{"compound": "ZnPS3/MoS2 van der Waals heterostructure", "method": "r²SCAN+rVV10 with HSE06 band edges", "band offset CBM(ZnPS3) − CBM(MoS2) [eV]": 0.797}
{"compound": "GeSe/SnSe2 van der Waals heterostructure", "method": "r²SCAN+rVV10 with HSE06 band edges", "remark": "unreliable, as it has next to no gap", "band offset CBM(GeSe) − CBM(SnSe2) [eV]": 1.336}
{"compound": "MoSSe/PtS2 van der Waals heterostructure", "method": "r²SCAN+rVV10 with HSE06 band edges", "band offset CBM(MoSSe) − CBM(PtS2) [eV]": 0.561}
{"compound": "InSe/ZrNCl van der Waals heterostructure", "method": "r²SCAN+rVV10 with HSE06 band edges", "band offset CBM(InSe) − CBM(ZrNCl) [eV]": 0.457}
{"compound": "TiNBr/WS2 van der Waals heterostructure", "method": "r²SCAN+rVV10 with HSE06 band edges", "band offset CBM(TiNBr) − CBM(WS2) [eV]": -1.54}
{"compound": "ZrSSe/PtSeS van der Waals heterostructure", "method": "r²SCAN+rVV10 with HSE06 band edges", "band offset CBM(ZrSSe) − CBM(PtSeS) [eV]": -0.347}
{"compound": "LaOI on BiITe", "method": "r²SCAN+rVV10 with HSE06 band edges", "band offset CBM(LaOI) − CBM(BiITe) [eV]": 2.11}